LuRu (Pm-3m)
functional: r2SCAN
colour CIELAB (L*): 69
colour CIELAB (a*): -4
colour CIELAB (b*): 4
colour CIELAB (C*): 5

Nb2VMo3 (P4/mmm)
functional: r2SCAN
colour CIELAB (L*): 81
colour CIELAB (a*): -2
colour CIELAB (b*): 0.00
colour CIELAB (C*): 2

Sc3Zn4Sn2 (C2/m)
functional: r2SCAN
colour CIELAB (L*): 75
colour CIELAB (a*): 3
colour CIELAB (b*): 2
colour CIELAB (C*): 3

Y6Zn23 (Fm-3m)
functional: r2SCAN
colour CIELAB (L*): 81
colour CIELAB (a*): 0.00
colour CIELAB (b*): 2
colour CIELAB (C*): 2

CaYPd2 (Fm-3m)
functional: r2SCAN
colour CIELAB (L*): 79
colour CIELAB (a*): 4
colour CIELAB (b*): 18
colour CIELAB (C*): 18

hexagonal Ni2In (P63/mmc)
functional: r2SCAN
colour CIELAB (L*): 73
colour CIELAB (a*): 5
colour CIELAB (b*): 13
colour CIELAB (C*): 14

SrSbAs (Cmm2)
functional: r²SCAN+rVV10
colour CIELAB (L*): 78
colour CIELAB (a*): -3
colour CIELAB (b*): 11
colour CIELAB (C*): 12

LaZn7 (Immm)
functional: r2SCAN
colour CIELAB (L*): 83
colour CIELAB (a*): -2
colour CIELAB (b*): 3
colour CIELAB (C*): 4